Computed values

According to r²SCAN, CoIr2Ga4 in R-3m has an interband imaginary permittivity ε″ at 3 eV of 9.3 and an interband imaginary permittivity ε″ at 5 eV of 6.6.